First-principles data

| Compound | Case | Method | Remark | std. dev. of the 0/-1 charge transition level (above VBM, over sites) [eV] |
|---|---|---|---|---|
| melt-quenched amorphous SiN (atomic ratio Si:N = 42.9:57.1) | As substituting for N (As<sub>N</sub>) | HSE06 | this method failed its lab check in oxides; a learned potential made the glass; the carrier often lies away from the defect | 0.52 |